HfSe3(001) on cubic C(111) by r²SCAN+rVV10 => shortest distance across 1.99 Å
TiSi2(021) (Cmcm) on CaI2(0001) by r²SCAN+rVV10 => shortest distance across 3.55 Å, interface dipole 0.332 eV
TaO2(100) on K2Te(111) by r²SCAN+rVV10 => shortest distance across 2.48 Å, interface dipole 2.40 eV
NiB(010) on cubic BN(100) by r²SCAN+rVV10 => shortest distance across 1.74 Å, interface dipole 0.411 eV